Simulation summary

According to PET-OMat-S (machine-learned potential), orthorhombic AlGaInAs3 (space group Pmm2) has a unit cell volume of 306.3 Å³ and a number of atoms in the cell of 12. At the DFT (PBEsol) level, monoclinic NbGeSi2O8 (space group Pm) shows a unit cell volume of 109.6 Å³, a number of atoms in the cell of 12 and a volume per atom of 9.131 Å³. According to r2SCAN+D3(BJ), cubic ordered AlAs0.75P0.25 (space group P-43m) has a cell volume (8 atoms) of 175.6 Å³. According to DFT (PBE), tetragonal SnSiO4 (space group I41/a) has a cell volume V of 243.5 Å³ and a number of formula units Z of 4. According to rVV10, rhombohedral GaAgSSe (space group R3m) has a unit cell volume (hexagonal axes) of 595.9 Å³ and a number of formula units Z of 6. At the r2SCAN meta-GGA level, orthorhombic SnSi (space group Cmc21) shows a unit-cell volume of 217.7 Å³, a number of formula units Z of 4 and a volume per atom of 27.21 Å³. At the r2SCAN meta-GGA level, YAlSbAsO8 (space group I-4m2) shows a cell volume (Z = 2) of 291.9 Å³. According to DFT (PBEsol), cubic aluminum orthoniobate (AlNbO4) (space group Fd-3m) has a unit cell volume (Z = 8) of 587.2 Å³. According to PBEsol+D3, trigonal elemental sulfur (S) (space group P3121) has a cell volume V of 62.43 Å³ and a number of atoms in the cell of 3. According to r2SCAN meta-GGA, BaSr5Ca6 (space group Immm) has a unit cell volume (24 atoms) of 1209 Å³. At the WC level, rhombohedral Ga2InScO6 (space group R3) shows a unit cell volume (hexagonal axes, Z = 3) of 330.5 Å³. According to PET-OMat-S (machine-learned potential), stannite-type ZnCu2SiTe4 has a cell volume of 436.2 Å³, a number of atoms in the cell of 16 and a volume per atom of 27.26 Å³.